[r²SCAN+rVV10 shifted to the HSE06 gap] Nd₂PrCs₃Te₆ (space group C2/m) (remark: 4f levels left out): calculated onset above band gap = 0.69 eV, onset of direct absorption at 10 per μm = 2.69 eV, direct absorption at 589 nm = 0.00 per μm, efficiency of an ideal solar cell 0.5 μm thick by direct absorption = 7.7 %
[DFT (r2SCAN)] Ta2.25Ru0.75N5 (space group Cmcm), random alloy: mean sizes of spin moments in atomic spheres (Ru) = 0.42 μB
[DFT (LDA)] Ru₂Sr₃Se₇ (space group I4/mmm): density of states within about 0.4 eV of the Fermi level = 0.736 states/eV per atom
[r²SCAN+rVV10] GaLaSe₂ (space group C2): elastic constant (C46) = -4.2 GPa
[r²SCAN+rVV10] HoRbS₂ (space group R3̄m): mean Bader charge (Rb) = 0.80 e, mean Bader charge (Ho) = 1.97 e, mean Bader charge (S) = -1.39 e
[DFT (PBEsol)] Pt₇Ti (space group I4/mmm), -0.5% isotropic strain within the (001) plane: density of states within about 0.2 eV of the Fermi level = 0.932 states/eV per atom, energy relative to the unstrained cell = 1.134 meV/atom, mean in-plane stress, positive in tension = -1.816 GPa
[DFT (r2SCAN)] AcPa9O20 (space group P-1): net spin moment (with spin-orbit coupling) = 3.19 μB per formula unit
[DFT (r2SCAN)] keithconnite (Pd₂₀Te₇), Mo dopant on a Pd site (site 1 of 4), 1/20 substitution: density of states within about 0.4 eV of the Fermi level = 0.491 states/eV per atom